Calculations on NiPdPtAl (I-4m2) with r2SCAN yield a quadrupole coupling size (Pd) of 40.0 MHz. Calculations on Zr₄SnC₂Bi (P6̄m2) with r2SCAN yield a quadrupole coupling size (Bi) of 548 MHz and a highest NQR line (Bi) of 91.3 MHz. Calculations on MnIn2CrO6 (P1) with r²SCAN+U yield a quadrupole coupling size (Cr) of 10.9 MHz and a highest NQR line (Cr) of 5.47 MHz. Calculations on MnHfAs (Pnma) with r2SCAN yield a quadrupole coupling size (Mn) of 17.9 MHz, a highest NQR line (Mn) of 5.01 MHz, a field gradient Vzz (As) of -3.63 ×10²¹ V/m², a field gradient's asymmetry (As) of 0.96, a quadrupole coupling size (As) of 27.3 MHz and a highest NQR line (As) of 15.6 MHz.